First-principles data

1. Na2TlPO4 in I-42m: SevenNet-l3i5+D3(BJ) (machine-learned potential) formation energy per atom -2.02 eV per atom
2. trifluorophosphine sulfide in Pmn21: r²SCAN+D4 formation energy per atom -2.14 eV per atom
3. La6BiSe12 in R-3: DFT (PBEsol) formation energy per atom -1.55 eV per atom
4. Cu3Sn4I in P-3m1: r²SCAN+rVV10 formation energy per atom 0.07 eV per atom
5. CoCrO4H2 in P-3m1: r²SCAN+U formation energy per atom -1.54 eV per atom
6. Sr3Y3ScS8 in R-3m: r2SCAN meta-GGA formation energy per atom -2.36 eV per atom
7. Au2AgGa in Pnma: r2SCAN meta-GGA formation energy per atom -0.09 eV per atom
8. C10H9N in P21/c: r²SCAN+rVV10 formation energy per atom -0.02 eV per atom
9. Co2HfGa in Fm-3m: r2SCAN meta-GGA formation energy per atom -0.46 eV per atom
10. BiNb3O9 in P21/m: HSE06 hybrid DFT formation energy per atom -2.45 eV per atom
11. ordoñezite (zinc antimonate): r²SCAN, corrected for spin-orbit coupling formation energy per atom -1.59 eV per atom
12. CsRbCdI4 in P21/m: r²SCAN+rVV10 formation energy per atom -1.32 eV per atom
13. CsLi2TeCl in I4mm: r²SCAN-L formation energy per atom -1.52 eV per atom
14. Cs2Ti3Bi4Se in R-3m, nonmagnetic calculation: r²SCAN+rVV10 formation energy per atom -0.55 eV per atom
15. GeZr3O8 in I-42m: r²SCAN+rVV10 formation energy per atom -3.34 eV per atom
16. MnFePd2 in P4/mmm: r2SCAN meta-GGA formation energy per atom -0.29 eV per atom
17. SiC6P2H18Cl4 in P21/c: r²SCAN+rVV10 formation energy per atom -0.43 eV per atom
18. CaTaNO2 in P4mm: RPA@r²SCAN formation energy per atom -2.50 eV per atom
19. TaNbW2C3 in R3m: PET-OMat-S (machine-learned potential) formation energy per atom -0.20 eV per atom
20. Sc2SbO2 in I4/mmm: r2SCAN meta-GGA formation energy per atom -2.81 eV per atom
21. Re3H in R-3c: r2SCAN meta-GGA formation energy per atom 0.03 eV per atom
22. CeIrSi2 in Cmcm: r2SCAN meta-GGA formation energy per atom -1.00 eV per atom
23. Ba2CuN2 in I4/mmm: PET-MAD-S 1.6 (machine-learned potential) formation energy per atom -0.45 eV per atom
24. Mg2Ag6Ga3 in P-1: r2SCAN meta-GGA formation energy per atom -0.06 eV per atom
25. MnAu4 in I4/m: AM05 (remark: doubtful: it includes the strain energy of another functional's geometry) formation energy per atom -0.04 eV per atom
26. Ag4TeSe5 in I4/m: TM (remark: doubtful: it includes the strain energy of another functional's geometry) formation energy per atom -0.02 eV per atom
27. YNi9In2 in P4/mbm: r2SCAN meta-GGA formation energy per atom -0.22 eV per atom
28. TaWN2 in Pmc21: OFR2 formation energy per atom -0.62 eV per atom
29. HfCoGa5 in P4/mmm: PET-OMat-S (machine-learned potential) formation energy per atom -0.35 eV per atom
30. BaZrPd2Sb2 in P-3m1: DFT (PBEsol) formation energy per atom -0.91 eV per atom
31. NaInF3 in C2/m: r2SCAN meta-GGA formation energy per atom -2.69 eV per atom
32. Pt2AuPb4 in R-3m: r2SCAN meta-GGA formation energy per atom -0.23 eV per atom